According to r2SCAN meta-GGA, orthorhombic Y3Rh in Pnma has a magnetic moment per formula unit of 0.53 μB.
At the r2SCAN meta-GGA level, rhombohedral NiPd4Se8 in R-3m shows a magnetic moment per formula unit of 0.38 μB.
At the r2SCAN meta-GGA level, orthorhombic Cr5CoRh6 in Immm shows a magnetic moment per formula unit of 0.00 μB.
At the r2SCAN+rVV10 level, N2O5 in C2/c shows a magnetic moment per formula unit of 0.00 μB.